Q: What does LAK give for alpha-quartz GeO2 (P3_221)?
A: The volume of the conventional unit cell is 123.6 Å³, the number of atoms in the cell is 9 and the volume per atom is 13.73 Å³.